Task: estimate the r2SCANh result for the hafnium vanadium oxide HfV3O9 (space group P2_1/c).
Answer: unit cell volume (52 atoms) 765.4 Å³ and volume per atom 14.72 Å³

Task: estimate the r2SCAN result for diamond-cubic Ge (space group Fd-3m).
Answer: cell volume V 182.6 Å³ and number of atoms in the cell 8

Task: estimate the TPSS result for BAlN2 (space group Pca21).
Answer: unit cell volume 127.0 Å³, number of formula units Z 4 and volume per atom 7.936 Å³

Task: estimate the r2SCAN result for the copper hafnium oxide Cu3HfO5 (space group P2_1).
Answer: unit-cell volume (Z = 8) 789.1 Å³ and volume per atom 10.96 Å³

Q: What does HSE06 give for V2TeO6 (space group P4_2/mnm)?
A: The volume of the unit cell is 190.8 Å³, the number of atoms in the cell is 18 and the volume per atom is 10.60 Å³.

Q: What does r2SCAN give for LiHg2ScO4 (space group C2/m)?
A: The conventional cell volume is 214.9 Å³ and the number of atoms in the cell is 16.

Task: estimate the SevenNet-0 (machine-learned potential) result for CuV2Si2 (space group P4/mbm).
Answer: cell volume 125.2 Å³ and number of formula units Z 2

Q: What does r2SCAN+rVV10 give for KInS2 (space group I-42d)?
A: The unit-cell volume is 447.0 Å³, the number of atoms in the cell is 16 and the volume per atom is 27.94 Å³.

Q: What does PBEsol give for hexagonal tungsten disilicide?
A: The volume of the unit cell is 119.7 Å³ and the number of atoms in the cell is 9.

Task: estimate the r2SCAN result for the yttrium rhodium palladium germanide Y2Rh3PdGe4 (space group P-4m2).
Answer: conventional cell volume (Z = 1) 176.8 Å³

Task: estimate the PBE result for the protactinium boride PaB12 (space group Fm-3m).
Answer: unit cell volume (52 atoms) 421.7 Å³

Task: estimate the r2SCAN result for the lithium titanium tin sulfide Li2TiSnS4 (space group Cm).
Answer: cell volume 360.8 Å³ and number of formula units Z 2

Q: What does r2SCAN+rVV10 give for RhY4Te2S (space group P2/m)?
A: The unit cell volume (8 atoms) is 206.7 Å³ and the volume per atom is 25.84 Å³.

Task: estimate the r2SCAN result for the gallium chromium vanadium sulfide GaCr2V2S8 (space group Imm2).
Answer: unit cell volume 479.4 Å³ and number of formula units Z 2

Task: estimate the optPBE-vdW result for the lead tin sulfide Pb3SnS4 (space group C2/m).
Answer: cell volume V (16 atoms) 431.3 Å³

Q: What does PBEsol give for MgZnSe2 (space group I-42d)?
A: The cell volume V is 387.9 Å³, the number of formula units Z is 4 and the volume per atom is 24.24 Å³.

Q: What does r2SCAN give for intermetallic Ag4In5Ga2 (space group P-1)?
A: The volume of the unit cell (11 atoms) is 231.9 Å³.

Task: estimate the OFR2 result for ZrHfCN (space group P4/mmm).
Answer: unit cell volume (4 atoms) 48.55 Å³

Task: estimate the r2SCAN result for the potassium nickel arsenide K2NiAs2 (space group Cmcm).
Answer: volume of the unit cell (20 atoms) 527.0 Å³

Q: What does r2SCAN give for intermetallic Ta4W3 (space group I4/mmm)?
A: The conventional cell volume (Z = 2) is 237.7 Å³ and the volume per atom is 16.98 Å³.

Task: estimate the r2SCAN result for Sc2MgSiO6 (space group R-3).
Answer: unit cell volume (hexagonal axes) 295.1 Å³ and number of formula units Z 3

Task: estimate the HSEsol result for the rhodium silicide Rh2Si (space group Pnma).
Answer: cell volume 151.9 Å³ and number of atoms in the cell 12

Q: What does r2SCAN give for ScBa2SbO6 (space group Fm-3m)?
A: The volume of the unit cell is 555.6 Å³ and the number of atoms in the cell is 40.

Q: What does r2SCAN give for intermetallic Mg10GdY (space group C2/m)?
A: The unit cell volume (Z = 2) is 589.4 Å³ and the volume per atom is 24.56 Å³.

Task: estimate the PBEsol result for the rubidium indium gallium phosphide RbIn2Ga2P2 (space group Immm).
Answer: volume of the conventional unit cell (14 atoms) 378.3 Å³

Task: estimate the PET-OMat-S (machine-learned potential) result for intermetallic MnFeNi6 (space group P4/mmm).
Answer: cell volume V (Z = 1) 89.21 Å³

Task: estimate the optB88-vdW result for HfNCl (space group R-3m) (remark: doubtful: it relaxed to a cell whose proportions differ from the given one's by over 8%).
Answer: unit cell volume (hexagonal axes, Z = 6) 304.9 Å³

Task: estimate the BLYP+D3 result for HP1-silicon disulfide.
Answer: volume of the unit cell 282.5 Å³, number of formula units Z 4 and volume per atom 23.54 Å³

Task: estimate the r2SCAN result for intermetallic W5Mo7 (space group C2/m).
Answer: volume of the unit cell (24 atoms) 378.0 Å³

Q: What does PBEsol give for SrCaSbI (space group Pmmm)?
A: The unit cell volume (Z = 1) is 137.7 Å³.

Q: What does PBEsol give for the vanadium molybdenum chromium nitride VMo2CrN4 (space group P-6m2)?
A: The cell volume V (Z = 1) is 71.44 Å³.

Q: What does LDA give for BiAl4As2Sb (space group R3m)?
A: The cell volume V (hexagonal axes, 24 atoms) is 619.5 Å³.